First-principles data

Within PBE, Ge3Si [P3m1] is found to have a unit cell volume of 91.94 Å³ and a number of formula units Z of 1.

Within PET-OMat-S (machine-learned potential), BaMg2AsBi [P3m1, #156] is found to have a volume of the unit cell (Z = 1) of 156.4 Å³.

barium triselenide (BaSe3) [C2/m, #12] was studied in r2SCAN+D3(BJ), where its conventional cell volume (Z = 2) equals 232.0 Å³.

LaOH [F-43m, #216] was studied in PBEsol, where its unit cell volume equals 177.4 Å³, its number of atoms in the cell equals 12 and its volume per atom equals 14.79 Å³.

Within optB86b-vdW, SrPb3S4 [R-3m, #166] is found to have a unit cell volume (hexagonal axes) of 640.1 Å³, a number of formula units Z of 3 and a volume per atom of 26.67 Å³.

Within LDA, SbAl3PAs3 [Pm, #6] is found to have a unit-cell volume (8 atoms) of 181.8 Å³.

Within r2SCAN, Tl5PbSi3 [Cmce, #64] is found to have a unit cell volume of 3881 Å³ and a number of formula units Z of 16.

Within SevenNet-0 (machine-learned potential), MgCuO2 [Pm, #6] is found to have a unit cell volume of 201.2 Å³ and a number of formula units Z of 4.

AgCu2Br6 [C2/c, #15] was studied in r2SCAN+U+rVV10, where its conventional cell volume equals 947.2 Å³ and its number of atoms in the cell equals 36.

Within r2SCAN, Na3Au5Si2 [P-3m1] is found to have a cell volume of 453.8 Å³ and a number of formula units Z of 2.

Within r2SCAN, BaCu4Ge2 [R-3m, #166] is found to have a conventional cell volume (hexagonal axes, Z = 3) of 377.8 Å³.

Na2BePbP2 [P3m1, #156] was studied in HSE06, where its unit-cell volume (6 atoms) equals 131.2 Å³.

Within r2SCAN, YNiIn [P-62m, #189] is found to have a unit cell volume (9 atoms) of 180.3 Å³.

Within r2SCAN, Ca2PbH2 [I4/mmm, #139] is found to have a conventional cell volume of 195.1 Å³ and a number of atoms in the cell of 10.

Within r2SCAN, Li2TcI6 [P-31m, #162] is found to have a unit cell volume (9 atoms) of 290.7 Å³.

zinc-blende aluminum phosphide [F-43m, #216] was studied in PBEsol, where its volume of the unit cell equals 163.8 Å³, its number of formula units Z equals 4 and its volume per atom equals 20.47 Å³.

Within r2SCAN, LaYSnSe [R3m, #160] is found to have a cell volume V (hexagonal axes, 12 atoms) of 358.6 Å³.

RbCaICl2 [P4/mmm, #123] was studied in r2SCAN+rVV10, where its unit-cell volume (5 atoms) equals 175.8 Å³ and its volume per atom equals 35.15 Å³.

Within rVV10, Sn2PbGeSe8 [P2/m, #10] is found to have a cell volume V (12 atoms) of 309.5 Å³.

Within r2SCAN, CoPtP [Pnma] is found to have a unit cell volume of 153.0 Å³, a number of formula units Z of 4 and a volume per atom of 12.75 Å³.

Hf4PdCu [P4/mmm] was studied in PET-MAD-S 1.6 (machine-learned potential), where its cell volume (Z = 1) equals 113.2 Å³ and its volume per atom equals 18.86 Å³.

Within r2SCAN+rVV10, CsCu2ScBr6 [P1, #1] is found to have a volume of the conventional unit cell of 289.8 Å³ and a number of atoms in the cell of 10.

Cr2MoCo5 [Cmmm, #65] was studied in r2SCAN, where its volume of the unit cell (16 atoms) equals 175.5 Å³ and its volume per atom equals 10.97 Å³.

Within PBEsol, MgHF [Ima2] is found to have a cell volume of 253.5 Å³ and a number of formula units Z of 8.

Pb2HgZnSe4 [Pm] was studied in HSE06, where its unit cell volume equals 258.1 Å³ and its number of formula units Z equals 1.

beta-erbium disilicate was studied in r2SCAN, where its conventional cell volume (Z = 2) equals 279.8 Å³.

Within RPBE, CaCu5 [P6/mmm] is found to have a unit cell volume of 96.33 Å³ and a number of formula units Z of 1.

Ca2HgGe [Fm-3m, #225] was studied in TPSS, where its conventional cell volume equals 408.5 Å³ and its number of formula units Z equals 4.

Ti3Ni4Zn [R-3m] was studied in r2SCAN, where its volume of the conventional unit cell (hexagonal axes, 24 atoms) equals 309.8 Å³.

Within PBEsol, ZrTaNb4N6 [Cm] is found to have a cell volume V of 260.5 Å³ and a number of atoms in the cell of 24.

V5Ir3 [P-4m2, #115] was studied in r2SCAN, where its cell volume (8 atoms) equals 108.8 Å³.

Within mBEEF, CaIn2PbBr6 [R3, #146] is found to have a unit cell volume (hexagonal axes, 30 atoms) of 1145 Å³ and a volume per atom of 38.15 Å³.